Simulation summary

Na2KRbS2 (P4mm, no. 99), temperature: 300 K | r2SCAN+rVV10 | 50% quantile of the κL-weighted phonon frequency distribution for a 100 nm grain size: 56 1/cm | 90% quantile of the κL-weighted phonon frequency distribution for a 100 nm grain size: 178 1/cm
inverse trirutile Cr2TeO6, temperature: 300 K | r2SCAN+U | 50% quantile of the κL-weighted phonon frequency distribution for a 100 nm grain size: 139 1/cm | 90% quantile of the κL-weighted phonon frequency distribution for a 100 nm grain size: 320 1/cm
SnLa2O2S3 (Pnma, no. 62), temperature: 300 K | DFT (r2SCAN) | 50% quantile of the κL-weighted phonon frequency distribution for a 100 nm grain size: 72 1/cm | 90% quantile of the κL-weighted phonon frequency distribution for a 100 nm grain size: 342 1/cm
YPS4 (P-1, no. 2), temperature: 300 K | r2SCAN+rVV10 | 50% quantile of the κL-weighted phonon frequency distribution for a 100 nm grain size: 44 1/cm | 90% quantile of the κL-weighted phonon frequency distribution for a 100 nm grain size: 163 1/cm
ordered Hg0.5Cd0.5Se (Pmn21, no. 31), temperature: 300 K | r2SCAN+rVV10 | 50% quantile of the κL-weighted phonon frequency distribution for a 100 nm grain size: 45 1/cm | 90% quantile of the κL-weighted phonon frequency distribution for a 100 nm grain size: 92 1/cm
HfLa2O5 (Cmcm, no. 63), temperature: 300 K | DFT (r2SCAN) | 50% quantile of the κL-weighted phonon frequency distribution for a 100 nm grain size: 71 1/cm | 90% quantile of the κL-weighted phonon frequency distribution for a 100 nm grain size: 212 1/cm
Cu2HgGeTeS3 (Cm), at 300 K | DFT (r2SCAN) | 50% quantile of the κL-weighted phonon frequency distribution for a 100 nm grain size: 38 1/cm | 90% quantile of the κL-weighted phonon frequency distribution for a 100 nm grain size: 101 1/cm
GdNaSe2 (R-3m, no. 166), temperature: 600 K | r2SCAN+rVV10 | 50% quantile of the κL-weighted phonon frequency distribution for a 100 nm grain size: 68 1/cm | 90% quantile of the κL-weighted phonon frequency distribution for a 100 nm grain size: 132 1/cm
LiH2PO4 (Pna21, no. 33), temperature: 300 K | DFT (r2SCAN) | 50% quantile of the κL-weighted phonon frequency distribution for a 100 nm grain size: 58 1/cm | 90% quantile of the κL-weighted phonon frequency distribution for a 100 nm grain size: 195 1/cm
V2YGdO8 (I-4m2, no. 119), temperature: 300 K | DFT (r2SCAN) | 50% quantile of the κL-weighted phonon frequency distribution for a 100 nm grain size: 78 1/cm | 90% quantile of the κL-weighted phonon frequency distribution for a 100 nm grain size: 277 1/cm
Bi2Ca4O9 (P-3c1, no. 165), temperature: 300 K | DFT (r2SCAN) | 50% quantile of the κL-weighted phonon frequency distribution for a 100 nm grain size: 63 1/cm | 90% quantile of the κL-weighted phonon frequency distribution for a 100 nm grain size: 197 1/cm
Ba2ZnGe2O7 (P-421m), at 300 K | DFT (r2SCAN) | 50% quantile of the κL-weighted phonon frequency distribution for a 100 nm grain size: 47 1/cm | 90% quantile of the κL-weighted phonon frequency distribution for a 100 nm grain size: 316 1/cm
Zn2Cd2NaP3 (R-3m, no. 166), temperature: 300 K | DFT (r2SCAN) | 50% quantile of the κL-weighted phonon frequency distribution for a 100 nm grain size: 69 1/cm | 90% quantile of the κL-weighted phonon frequency distribution for a 100 nm grain size: 132 1/cm
BeGeP2 (I-42d), at 600 K | DFT (r2SCAN) | 50% quantile of the κL-weighted phonon frequency distribution for a 100 nm grain size: 103 1/cm | 90% quantile of the κL-weighted phonon frequency distribution for a 100 nm grain size: 249 1/cm
BaTe2 (I4/mcm, no. 140), temperature: 300 K | r2SCAN+rVV10 | 50% quantile of the κL-weighted phonon frequency distribution for a 100 nm grain size: 43 1/cm | 90% quantile of the κL-weighted phonon frequency distribution for a 100 nm grain size: 85 1/cm
ThCs2F6 (Immm, no. 71), temperature: 300 K | DFT (r2SCAN) | 50% quantile of the κL-weighted phonon frequency distribution for a 100 nm grain size: 42 1/cm | 90% quantile of the κL-weighted phonon frequency distribution for a 100 nm grain size: 275 1/cm
CoO (R-3m), at 600 K | r2SCAN+U | 50% quantile of the κL-weighted phonon frequency distribution for a 100 nm grain size: 152 1/cm | 90% quantile of the κL-weighted phonon frequency distribution for a 100 nm grain size: 321 1/cm
AuCoS2 (P63/mmc, no. 194), temperature: 300 K | DFT (r2SCAN) | 50% quantile of the κL-weighted phonon frequency distribution for a 100 nm grain size: 146 1/cm | 90% quantile of the κL-weighted phonon frequency distribution for a 100 nm grain size: 252 1/cm
Sr2FeScO5 (Cmc21), at 600 K | r2SCAN+U | 50% quantile of the κL-weighted phonon frequency distribution for a 100 nm grain size: 82 1/cm | 90% quantile of the κL-weighted phonon frequency distribution for a 100 nm grain size: 289 1/cm
SnVO5P (P-1, no. 2), temperature: 600 K | r2SCAN+U | 50% quantile of the κL-weighted phonon frequency distribution for a 100 nm grain size: 91 1/cm | 90% quantile of the κL-weighted phonon frequency distribution for a 100 nm grain size: 472 1/cm
Mg2ZnN2 (C2/m), at 600 K | DFT (r2SCAN) | 50% quantile of the κL-weighted phonon frequency distribution for a 100 nm grain size: 86 1/cm | 90% quantile of the κL-weighted phonon frequency distribution for a 100 nm grain size: 407 1/cm
WTe2 (R3m, no. 160), temperature: 600 K | r2SCAN+rVV10 | 50% quantile of the κL-weighted phonon frequency distribution for a 100 nm grain size: 57 1/cm | 90% quantile of the κL-weighted phonon frequency distribution for a 100 nm grain size: 93 1/cm
RuBiO4 (Pc, no. 7), temperature: 300 K | DFT (r2SCAN) | 50% quantile of the κL-weighted phonon frequency distribution for a 100 nm grain size: 71 1/cm | 90% quantile of the κL-weighted phonon frequency distribution for a 100 nm grain size: 290 1/cm
Pt2AgSe3 (P-3m1, no. 164), temperature: 600 K | DFT (r2SCAN) | 50% quantile of the κL-weighted phonon frequency distribution for a 100 nm grain size: 39 1/cm | 90% quantile of the κL-weighted phonon frequency distribution for a 100 nm grain size: 154 1/cm